Task: estimate the HSE06 + spin-orbit coupling result for valence-band holes in BaSrMgSb$_{2}$ (No. 36).
Answer: peak relaxation-time-normalized power factor at 300 K 3.9 ×10¹⁰ W/(m K² s), peak relaxation-time-normalized power factor at 600 K 12 ×10¹⁰ W/(m K² s) and peak relaxation-time-normalized power factor at 900 K 20 ×10¹⁰ W/(m K² s)

Q: What does r2SCAN meta-GGA give for ZrNbO$_{4}$F (No. 17)?
A: The main component V$_{zz}$ of the EFG tensor at Zr is -9.81 ×10²¹ V/m², the η$_{Q}$(Zr) is 0.55, the Zr quadrupolar coupling constant C$_{Q}$ (absolute value) is 41.8 MHz, the highest ν$_{NQR}$(Zr) is 11.9 MHz, the main component V$_{zz}$ of the EFG tensor at Nb is -7.30 ×10²¹ V/m² and the η$_{Q}$(Nb) is 0.26.

Q: What does PET-MAD-S 1.6 (machine-learned potential) give for Ca3Mg6Sb2NAs3 (P31m)?
A: The arithmetic mean of the Voigt and Reuss shear moduli is 29.89 GPa, the Young's modulus (Voigt–Reuss–Hill average) is 72.68 GPa, the second-order elastic constant C$_{11}$ is 96.20 GPa, the second-order elastic constant C$_{12}$ is 31.50 GPa, the second-order elastic constant C$_{13}$ is 20.19 GPa and the second-order elastic constant C$_{33}$ is 60.71 GPa.

Task: estimate the r2SCAN meta-GGA result for Ca3Pt4Si4 (Immm).
Answer: density of states at the Fermi energy 0.38 per eV per atom

Task: estimate the r²SCAN+rVV10 result for Cu2ZnMnTe4 (I-42m).
Answer: largest phonon frequency in the Brillouin zone 218 1/cm, phonon band centre 126 1/cm, Debye temperature from the mean phonon frequency 241 K, largest gap in the phonon spectrum 25 1/cm, vibrational zero-point energy 23.3 meV per atom and specific isochoric heat capacity c$_{v}$ at T = 298 K 0.254 J/(g K)

Q: What does r2SCAN meta-GGA give for PrAsS (No. 62)?
A: The barycentre of the filled part of the S 3p band referenced to the Fermi energy is -2.85 eV.

Task: estimate the r2SCAN meta-GGA result for Co$_{8}$C$_{3}$N (No. 12).
Answer: average distance between N and its 6 nearest neighbours 1.874 angstrom and average distance between C and its 6 nearest neighbours 1.885 angstrom

Task: estimate the r²SCAN+rVV10 result for Ba$_{2}$Cu$_{2}$PuSe$_{5}$ (No. 12).
Answer: net spin moment 0.00 Bohr magnetons per atom

Task: estimate the HSE06 hybrid DFT result for a (100)-oriented surface of orthorhombic barium silicide (terminated by Ba over Si, Ba and 3 Si, from the bulk band edges).
Answer: E$_{vac}$ − E$_{VBM}$ 3.58 eV

Q: What does r²SCAN+rVV10 give for Cs2Th(SH)2S2 (P-1)?
A: The Th quadrupolar coupling constant C$_{Q}$ (absolute value) is 1709 MHz, the highest ν$_{NQR}$(Th) is 475 MHz, the main component V$_{zz}$ of the EFG tensor at H is 2.17 ×10²¹ V/m², the η$_{Q}$(H) is 0.04, the H quadrupolar coupling constant C$_{Q}$ (absolute value) is 0.150 MHz and the highest ν$_{NQR}$(H) is 0.114 MHz.

Q: What does r2SCAN meta-GGA give for zinc ultraphosphate (No. 14)?
A: The main component V$_{zz}$ of the EFG tensor at Zn is -2.37 ×10²¹ V/m², the η$_{Q}$(Zn) is 0.68, the Zn quadrupolar coupling constant C$_{Q}$ (absolute value) is 6.98 MHz and the highest ν$_{NQR}$(Zn) is 1.95 MHz.

Task: estimate the r²SCAN+rVV10 result for NaOsBr$_{6}$ (No. 15).
Answer: ΔH$_{f}$ -0.60 eV per atom

Q: What does r2SCAN meta-GGA give for SrPdGeO5 (C2/c)?
A: The hole effective mass along the c axis is 0.84 m_0, the m$_{h}$* along b is 10 m_0 and the m$_{h}$* normal to the bc plane is 21 m_0.

Q: What does r²SCAN+rVV10 give for Rb$_{2}$BaCdAs$_{2}$ (No. 26)?
A: The hole eff. mass (a direction) is 0.85 m_0, the hole effective mass along the c axis is 0.86 m_0 and the m$_{h}$* along b is 11 m_0.

Q: What does r²SCAN+rVV10 give for RbTlMoS$_{4}$ (No. 63)?
A: The main component V$_{zz}$ of the EFG tensor at Rb is -0.72 ×10²¹ V/m², the η$_{Q}$(Rb) is 0.70, the Rb quadrupolar coupling constant C$_{Q}$ (absolute value) is 2.31 MHz, the highest ν$_{NQR}$(Rb) is 1.25 MHz, the main component V$_{zz}$ of the EFG tensor at Tl is -8.62 ×10²¹ V/m² and the η$_{Q}$(Tl) is 0.35.

Q: What does r²SCAN+rVV10 give for AgMg$_{2}$GaTe$_{4}$ (No. 121)?
A: The m$_{e}$* is 0.24 m_0.